First-principles data

formula; symmetry; functional; result
Y2SnTe; R-3m; r²SCAN; "unit cell volume (hexagonal axes) 363.5 Å³; number of formula units Z 3"
Ag2Te; F-43m; PBE; unit cell volume (12 atoms) 292.2 Å³
MoWCoAl6; P2; EAM (force field); "unit cell volume 149.8 Å³; number of atoms in the cell 9; volume per atom 16.65 Å³"
CuAu-ordered CuInTe2; P-4m2; PBEsol; "unit cell volume 118.4 Å³; number of atoms in the cell 4; volume per atom 29.61 Å³"
ε-InSe; P-6m2; PET-MAD-S 1.6+D3(BJ) (machine-learned potential); unit cell volume (8 atoms) 234.0 Å³
ScGaAl2N4; P-42m; r²SCAN; "unit cell volume 93.68 Å³; number of formula units Z 1"
HfZr2Nb2N5; I4mm; PBEsol; unit cell volume (Z = 2) 223.6 Å³
Au; I4/mmm; SevenNet-l3i5 (machine-learned potential); unit cell volume (2 atoms) 36.91 Å³
Zr8B12SeS; P-6m2; r²SCAN; "unit cell volume 257.4 Å³; number of atoms in the cell 22; volume per atom 11.70 Å³"
SrIr2Zn; R-3m; r2SCAN+D3(BJ)-ATM; "unit cell volume (hexagonal axes) 270.4 Å³; number of atoms in the cell 12; volume per atom 22.53 Å³"
CaAgSb; P63mc; r²SCAN; unit cell volume (Z = 2) 150.4 Å³
MgPdZn2; Fm-3m; r2SCAN+rVV10; "unit cell volume 235.4 Å³; number of formula units Z 4"
CaSnF6; R-3; CHGNet 0.3.0 (machine-learned potential); unit cell volume (hexagonal axes, Z = 3) 449.9 Å³
Fe4CoPt3; P4/mmm; EAM (force field); "unit cell volume 98.99 Å³; number of atoms in the cell 8"
B2 IrAl; -; r²SCAN; "unit cell volume (Z = 1) 26.84 Å³; volume per atom 13.42 Å³"
Cu2CdGeO4; I4mm; r²SCAN; "unit cell volume 195.5 Å³; number of atoms in the cell 16"
ZnSnP2; P-42c; r²SCAN; "unit cell volume (Z = 4) 361.4 Å³; volume per atom 22.59 Å³"
Pt2MgCoO4; P2/m; MACE-MPA-0 (machine-learned potential); "unit cell volume 89.09 Å³; number of atoms in the cell 8; volume per atom 11.14 Å³"
Rb4LaNp3O12; C2/m; r2SCAN+U; "unit cell volume 666.0 Å³; number of formula units Z 2"
TlGdSiSe4; P21; r2SCAN+rVV10; "unit cell volume 382.8 Å³; number of formula units Z 2; volume per atom 27.34 Å³"
Rb2NaAgTi2O6; C2; PET-OMAD-S (machine-learned potential); "unit cell volume (24 atoms) 360.2 Å³; volume per atom 15.01 Å³"
Rb3MnO4; P21/m; PBE; "unit cell volume (16 atoms) 334.4 Å³; volume per atom 20.90 Å³"
RbYBiH; R3m; PET-OMAD-S (machine-learned potential); "unit cell volume (hexagonal axes) 433.4 Å³; number of formula units Z 3"
MgHfRhGa; F-43m; r²SCAN; unit cell volume (16 atoms) 266.2 Å³